Within r2SCAN+rVV10 with HSE06 band edges, Fm-3m KI(110) on R3m GeTe(11-20) is found to have a valence band discontinuity ΔEv (positive if higher in KI) of -1.82 eV and a conduction band discontinuity ΔEc (positive if higher in KI) of 2.19 eV.
Within r2SCAN+rVV10 with HSE06 band edges, Fd-3m Ge(100) on P63mc BeO(10-10) is found to have a valence band discontinuity ΔEv (positive if higher in Ge) of 4.70 eV and a conduction band discontinuity ΔEc (positive if higher in Ge) of -4.22 eV.
Within r2SCAN+rVV10 with HSE06 band edges, Pn-3m SiC2N4(111) on R-3c TeO3(0001) is found to have a valence band discontinuity ΔEv (positive if higher in SiC2N4) of 2.56 eV and a conduction band discontinuity ΔEc (positive if higher in SiC2N4) of 4.98 eV.
SrS(100) on top of MgO(100) was studied in r2SCAN+rVV10 with HSE06 band edges, where its valence band discontinuity ΔEv (positive if higher in SrS) equals 0.892 eV and its conduction band discontinuity ΔEc (positive if higher in SrS) equals -2.38 eV.